PET-OMAD-S (machine-learned potential) run on B2NP in Pmn21 finished: formation enthalpy = -0.43 eV atom⁻¹
r2SCAN+rVV10 run on a-(SiO2)0.578(ZrO2)0.193(CaO)0.16(B2O3)0.07 (remark: a learned potential made the glass) finished: density (d) = 2.873 g cm⁻³, modulus of elasticity in tension = 69.108 GPa, average cation CN = 4.554, mean bond length ⟨d⟩ = 1.878 Å, formation energy per atom (E_form) = -3.103 eV atom⁻¹
r2SCAN meta-GGA run on Ga4PtIrY2 in No. 38 finished: elastic modulus c11 = 140 GPa, elastic modulus c12 = 120 GPa, elastic modulus c13 = 56.8 GPa, elastic modulus c22 = 209 GPa, elastic modulus c23 = 90.6 GPa, elastic modulus c33 = 177 GPa
DFT-LDA run on Mg2PdNi in P4/mmm finished: atomic volume = 14.1 Å³/atom
r2SCAN meta-GGA run on K3Cr(O2)4 in I-42m finished: EFG tensor eigenvalue V_zz for Cr = -1.41 ×10²¹ V/m², η_Q(Cr) = 0.00, unsigned quadrupole coupling constant (QCC) of Cr = 5.11 MHz, highest ν_NQR(Cr) = 2.55 MHz
r2SCAN meta-GGA run on GaWFe2 in No. 225 finished: N_3d(E_F) of Fe in states/(eV·Fe atom) = 0.47, N_5d(E_F) of W in states/(eV·W atom) = 0.41, N_4s(E_F) of Ga in states/(eV·Ga atom) = 0.011, N_4p(E_F) of Ga in states/(eV·Ga atom) = 0.13
SOGGA11 run on RbICl2 in No. 194 finished: electron effective mass m* = 0.89 m_e
r2SCAN meta-GGA run on Al3NiZnIrZr3 in No. 174 finished: DOS within ~0.2 eV of E_F = 0.365 states/eV per atom
r2SCAN+rVV10 with HSE06 band edges run on film of cubic SrF2(111) on trigonal Ge2Sb2Te5(0001), lattice match 2 finished: valence band offset (film relative to the substrate) = -4.51 eV, conduction band offset (film relative to the substrate) = 4.23 eV
r2SCAN+rVV10 run on C12H32Se2Si4 in P-1 finished: average Bader volume per Si atom = 8.8 Å^3, average Bader volume per C atom = 14.0 Å^3, average Bader volume per H atom = 7.2 Å^3, average Bader volume per Se atom = 29.8 Å^3
r2SCAN+rVV10 run on C5H13ClN2O2 in No. 4 finished: electron effective mass m_n* (density of states) = 7.3 m_e, effective conduction band density of states (300 K) = 5e+20 cm^-3, energy distance from the lowest conduction band to the next = 0.07 eV, valence-band hole effective mass = 17 m_e, valence-band density-of-states effective mass = 14 m_e, hole effective density of states (Nv) at room temperature = 1.4e+21 cm^-3
rVV10 run on ordered W0.75Mo0.25SO in No. 6, -3% uniaxial strain along [100], other dimensions held finished: calculated band gap = 0.89 eV
r2SCAN meta-GGA run on Al3BC3 in No. 185, at 600 K finished: κ-weighted median phonon group velocity for transport along the least conductive direction = 3.1 km/s, median lifetime of phonons carrying heat along the worst-conducting direction = 6.1 ps
r2SCAN+rVV10 run on orthorhombic MoO3(100) with a trigonal MgCl2(0001) overlayer finished: separation work = 0.134 J/m^2, smallest cross-interface atomic separation = 3.09 Å, interfacial dipole energy = 0.0197 eV
r2SCAN+rVV10 run on C16H14N4NiO6S4 in P-1 finished: electron effective mass m_n* (density of states) = 4.4 m_e, effective conduction band density of states (300 K) = 2.3e+20 cm^-3, energy distance from the lowest conduction band to the next = 0.02 eV, valence-band hole effective mass = 19 m_e, valence-band density-of-states effective mass = 11 m_e, hole effective density of states (Nv) at room temperature = 9.4e+20 cm^-3
r2SCAN0 run on Li2InBS4 in Fmm2 (remark: doubtful: it includes the strain energy of another functional's geometry) finished: ΔE vs. I-4 order = 30.93 meV atom⁻¹
r2SCAN meta-GGA run on AuNiRu4 in No. 123 finished: formation enthalpy = 0.21 eV atom⁻¹
r2SCAN meta-GGA run on Ca2PdCu3P4 in P-4m2 finished: average Bader volume per Ca atom = 12.9 Å^3, average Bader volume per Pd atom = 18.1 Å^3, average Bader volume per Cu atom = 12.9 Å^3, average Bader volume per P atom = 19.6 Å^3
r2SCAN+U+rVV10 shifted to the HSE06 gap run on ordered TiI0.5Cl1.5 in No. 31 finished: n(0) = 1.94, ε_∞ = 3.78, refractive index n (λ = 589 nm) = 2.02, long-wavelength refractive-index anisotropy = 0.111, birefringence at a wavelength of 589 nm = 0.170, V-number = 12
r2SCAN meta-GGA run on Al3CuSc4 in No. 123 finished: free-carrier plasma energy without interband screening = 3.35 eV, lowest of the three principal unscreened plasma energies = 3.19 eV, lowest volume plasmon energy E_p = 14.02 eV, solar absorptance α_s (opaque) = 45 %, visible light transmittance of a 10 nm film = 23 %, spectral width of the hyperbolic regime = 0.00 eV
DD-RSH-CAM run on RbCl in No. 194 finished: calculated band gap = 8.29 eV [experimental value: RbCl (Fm-3m): band gap 8.3 eV]
G0W0@r2SCAN run on 2H-SiC in P63mc finished: onset energy of fast electron-initiated impact ionization (G0W0) = 8.82 eV, one-shot GW band gap adopted for the impact-ionization rate calculation = 3.52 eV, onset energy of fast impact ionization for holes (G0W0) = 7.3 eV, electron lifetime τ(E_c + 15 eV) from G_0W_0 = 1.02 fs [experimental value: band gap 3.33 eV (2H)]
DFT-LDA run on PtSrBr6 in No. 148 (remark: doubtful: it includes the strain energy of another functional's geometry) finished: formation enthalpy = -1.22 eV atom⁻¹
SCAN+rVV10 run on chalcopyrite ZnGeAs2 (remark: doubtful: it includes the strain energy of another functional's geometry) finished: formation enthalpy = -0.17 eV atom⁻¹ [experimental value: formation enthalpy -73.2 kJ/mol]